Calculated properties

crystal & space group & case & functional & remark & result \\
\hline
Sb8Te9 & R-3m & holes & HSE06+SOC & - & Seebeck coefficient (1e+20 cm⁻³ doping, 900 K) 70 μV K⁻¹ \\
CoIrSn$_{4}$ & P4/mmm, tetragonal & - & r2SCAN & - & partial DOS of Co 3d states at E$_{F}$ per eV and Co atom 0.77; partial DOS of Ir 5d states at E$_{F}$ per eV and Ir atom 0.29; partial DOS of Sn 5s states at E$_{F}$ per eV and Sn atom 0.042; partial DOS of Sn 5p states at E$_{F}$ per eV and Sn atom 0.26 \\
Ca$_{2}$AuSn & P4/mmm, tetragonal & - & OFR2 & - & formation enthalpy -0.7 eV atom⁻¹ \\
Na$_{2}$FeGeF$_{6}$ & P1, triclinic & - & r2SCAN+U shifted to the HSE06 gap & - & photon energy hν at the 1 per micron onset of direct absorption 5.01 eV; calculated onset–gap separation (E$_{onset}$ − E$_{gap}$) 1.13 eV; photon energy hν at the 10 per micron onset of direct absorption 5.21 eV; direct-transition absorption coefficient α(589 nm) 0.00 per μm; ideal solar cell efficiency for a 0.5 μm thick absorber with direct absorption only 0.0 % \\
NbCrPt$_{14}$ & P$\bar{1}$, triclinic & - & vdW-DF-C09 & - & magnetic moment per atom 0.1 μB/atom \\
SrAgCoF6 & P42nm & - & r2SCAN+U shifted to the HSE06 gap & - & long-wavelength refractive index 1.62; high-frequency dielectric constant ε$_{∞}$ 2.64; real part of the complex refractive index at 589 nm 1.74; long-wavelength birefringence 0.048; birefringence at 589 nm 0.106; photon energy hν at the 1 per micron onset of direct absorption 2.42 eV \\
Ca3SnTe4 & R-3m & temperature: 600, bands: hse06, carriers: holes, doping: 19 & derived from AMSET without the carriers' screening of phonons (r2SCAN's bands fitted to HSE06's, with spin-orbit coupling), and from the phonons' Boltzmann equation (r2SCAN) & - & p-type zT_max at 600 K with κ$_{lat}$ extrapolated from 300 K 0.117 \\
Cr2Pd8Si & Immm & - & r2SCAN & - & volume 15 Å³ per atom \\
a-Ge$_{32}$Sb$_{11}$Te$_{30.2}$Se$_{26.8}$ (at.%) & - & - & HSE06 & a learned potential made the glass & calculated bandgap without tail states 1.491 eV \\
Y2ZnGa2 & P4/mbm & - & r2SCAN & - & N(E$_{F}$) 0.42 per eV per atom \\
Sr$_{3}$Ga$_{2}$P$_{4}$ & C2/c, monoclinic & gallium-on-phosphorus antisite defect, Wyck. 8f, x/a = 0.12, y/b = 0.32, z/c = 0.02 & r2SCAN with HSE06 band edges & - & unpaired-electron count n$_{unp}$ at a net charge of +2 0.00; unpaired-electron count n$_{unp}$ at a net charge of -1 1; unpaired-electron count n$_{unp}$ at a net charge of -2 0.00 \\
CsK$_{2}$LaBr$_{6}$ & R3, rhombohedral & - & r2SCAN+rVV10 & - & magnitude of C$_{Q}$(La) 5.26 MHz; max. NQR freq. (La) 1.13 MHz \\
BaReH9 & P63/mmc & - & r2SCAN & - & averaged Ba self-IFC 62 N/m; averaged Re self-IFC 1044 N/m; averaged H self-IFC 104 N/m \\
SrPdCl$_{6}$ & R$\bar{3}$m, rhombohedral & - & r2SCAN+rVV10 & - & volume 25 Å³ per atom \\
MnGeS$_{4}$ & C2/m, monoclinic & - & r2SCAN+rVV10 shifted to the HSE06 gap & - & calculated onset–gap separation (E$_{onset}$ − E$_{gap}$) 0.68 eV; photon energy hν at the 10 per micron onset of direct absorption 1.77 eV; direct-transition absorption coefficient α(589 nm) 27 per μm; ideal solar cell efficiency for a 0.5 μm thick absorber with direct absorption only 15.3 % \\
AuAg & P4/nmm & - & rev-vdW-DF2 & - & density of electronic states g(E) within roughly 0.2 eV on either side of the Fermi level 0.298 states/eV per atom; avg. Fermi velocity v$_{F}$ 11.28 10⁵ m/s \\